DFT results

monoclinic Ho<sub>4</sub>Ni<sub>2</sub>InGe<sub>4</sub> in #12 | r2SCAN meta-GGA | bulk modulus B<sub>0</sub> 99 GPa
Lu2BC2 in I4/mmm | DFT (PBEsol) | bulk modulus B<sub>0</sub> 135 GPa
tetragonal Sr<sub>2</sub>CuFeO<sub>3</sub>S in #129 | r2SCAN meta-GGA | bulk modulus B<sub>0</sub> 101 GPa
tetragonal Ta<sub>4</sub>W<sub>3</sub>Mn in #123 | r2SCAN meta-GGA | bulk modulus B<sub>0</sub> 255 GPa
orthorhombic NbRu<sub>3</sub>Al<sub>2</sub> in #65 | PET-OMat-S (machine-learned potential) | bulk modulus B<sub>0</sub> 212 GPa
tetragonal AgGaGeSe<sub>4</sub> in #82 | r2SCAN+rVV10 | bulk modulus B<sub>0</sub> 39 GPa
Ti2TaSn in P4/mmm | HSE06 hybrid DFT | bulk modulus B<sub>0</sub> 145 GPa
orthorhombic TlBr | r2SCAN+rVV10 | bulk modulus B<sub>0</sub> 22 GPa [expt.: TlBr (CsCl type, Pm-3m): bulk modulus = 22.25 GPa (single crystal, 298 K, adiabatic, ultrasonic pulse)]